Computed values

1. L21 ScCu2In: PBEsol with the coupling to phonons γ 4.91 mJ/(mol K²)
2. michenerite (BiPdTe): PBEsol with the coupling to phonons γ 4.76 mJ/(mol K²)
3. Sc2TaMoC4 [R-3m]: PBEsol with the coupling to phonons γ 12.48 mJ/(mol K²)
4. Ca2Cu2Ga intermetallic [Immm]: PBEsol with the coupling to phonons γ 6.77 mJ/(mol K²)
5. Na2Au [I4/mcm]: PBEsol with the coupling to phonons γ 2.57 mJ/(mol K²)
6. La2NCl [R-3m]: PBEsol with the coupling to phonons γ 2.50 mJ/(mol K²)
7. radium barium antimonide RaBaSb [I4/mmm]: PBEsol with the coupling to phonons γ 8.30 mJ/(mol K²)
8. Li2PdSi [F-43m]: PBEsol with the coupling to phonons γ 4.53 mJ/(mol K²)
9. C15 CuBe2: PBEsol with the coupling to phonons γ 1.20 mJ/(mol K²)
10. copper titanium sulfide CuTiS2 [P63mc]: PBEsol with the coupling to phonons γ 8.34 mJ/(mol K²)
11. AgAu2 intermetallic [I4/mmm]: PBEsol with the coupling to phonons γ 2.26 mJ/(mol K²)
12. B2 PdAl [Pm-3m]: PBEsol with the coupling to phonons γ 2.12 mJ/(mol K²)
13. AcPd [Cmcm]: PBEsol with the coupling to phonons γ 3.87 mJ/(mol K²)
14. SrNiSn2 intermetallic [Cmcm]: PBEsol with the coupling to phonons γ 7.30 mJ/(mol K²)
15. MoSi2-type Ti2Pd [I4/mmm]: PBEsol with the coupling to phonons γ 5.34 mJ/(mol K²)
16. strontium gold silicide SrAu2Si2 [I4/mmm]: PBEsol with the coupling to phonons γ 5.22 mJ/(mol K²)
17. ZrTc2Sn intermetallic [Fm-3m]: PBEsol with the coupling to phonons γ 20.05 mJ/(mol K²)
18. NiCuAl3 [P3m1]: PBEsol with the coupling to phonons γ 2.66 mJ/(mol K²)
19. YCu3Ga2 intermetallic [Cmmm]: PBEsol with the coupling to phonons γ 6.87 mJ/(mol K²)
20. Ba3Au intermetallic [R-3m]: PBEsol with the coupling to phonons γ 12.01 mJ/(mol K²)
21. PdAlO2 [R-3m]: PBEsol with the coupling to phonons γ 1.15 mJ/(mol K²)
22. HfZrTc4 intermetallic [F-43m]: PBEsol with the coupling to phonons γ 37.97 mJ/(mol K²)
23. ScMo2B6 [R-3m]: PBEsol with the coupling to phonons γ 14.27 mJ/(mol K²)
24. thorium telluride ThTe [Pm-3m]: PBEsol with the coupling to phonons γ 2.41 mJ/(mol K²)
25. AcAu intermetallic [Pm-3m]: PBEsol with the coupling to phonons γ 4.91 mJ/(mol K²)
26. γ-MgAgSb: PBEsol with the coupling to phonons γ 1.36 mJ/(mol K²)
27. magnesium lead hydride MgPb2H [P4/nmm]: PBEsol with the coupling to phonons γ 8.35 mJ/(mol K²)
28. Zr2AsP [R-3m]: PBEsol with the coupling to phonons γ 5.85 mJ/(mol K²)
29. hafnium zirconium boride HfZrB2 [Amm2]: PBEsol with the coupling to phonons γ 9.49 mJ/(mol K²)
30. NaPb3 [Pm-3m]: PBEsol with the coupling to phonons γ 11.12 mJ/(mol K²)
31. K2Hg7 [P-3m1]: PBEsol with the coupling to phonons γ 11.77 mJ/(mol K²)
32. RaAgAu [P63/mmc]: PBEsol with the coupling to phonons γ 2.64 mJ/(mol K²)